Simulation summary

ZnCdSi2P3As (P1) was studied in DFT-r2SCAN, where its unit cell volume equals 165.5 Å³, its number of atoms in the cell equals 8 and its volume per atom equals 20.68 Å³.

Within DFT-PBEsol, MgHgZnTe3 (P2) is found to have a unit cell volume (6 atoms) of 170.1 Å³ and a volume per atom of 28.34 Å³.

Within DFT (LDA), chalcopyrite AlAgSe2 is found to have a volume of the conventional unit cell of 372.6 Å³ and a number of atoms in the cell of 16.

Within DFT (LDA), Al5P3As2 (I-4m2) is found to have a unit cell volume of 418.7 Å³, a number of formula units Z of 2 and a volume per atom of 20.94 Å³.